Calculated properties

r²SCAN predicts that LiY2BCl2 in P-3m1 has a volume of the unit cell of 122.0 Å³ and a number of atoms in the cell of 6.

HSE06 gives PbSnIr₂O₆ in P6₃/m, no. 176 a volume of the unit cell of 302.2 Å³ and a number of atoms in the cell of 20.

GGA-PBEsol gives MnFe2F8 in I-42m (remark: not the ground state) a volume of the unit cell of 244.6 Å³ and a number of formula units Z of 2.

r²SCAN+rVV10 gives CdAl₂SnAs₄ in Pmn2₁, no. 31 a volume of the unit cell of 402.1 Å³ and a number of formula units Z of 2.

MACE-MPA-0 (machine-learned potential) predicts that BaCa in P4/mmm, no. 123 has a volume of the unit cell of 102.7 Å³, a number of formula units Z of 1 and a volume per atom of 51.35 Å³.

rev-vdW-DF2 gives LuCo₃B₂ in P6/mmm, no. 191 a volume of the unit cell of 62.94 Å³, a number of atoms in the cell of 6 and a volume per atom of 10.49 Å³.

GGA-PBEsol gives SrCaTi₂O₆ in P4mm, no. 99 a volume of the unit cell (10 atoms) of 116.6 Å³.

GGA-PBEsol gives YCr₃Ni₂ in P6/mmm, no. 191 a volume of the unit cell of 81.91 Å³, a number of atoms in the cell of 6 and a volume per atom of 13.65 Å³.